Formula	Space group	Method	Result
Rb2PdSSe	Cm	MACE-MPA-0+D3(BJ) (machine-learned potential)	conventional cell volume (40 atoms) 1093 Å³
MgIrAs2Se6	Pca21	r2SCAN+rVV10	conventional cell volume 1715 Å³; number of atoms in the cell 80
CaZnSb2	I4/mmm	DFT-r2SCAN	conventional cell volume (Z = 4) 413.5 Å³
SnZn4S3Se2	Imm2	DFT-HSE06	conventional cell volume (Z = 2) 470.3 Å³; volume per atom 23.52 Å³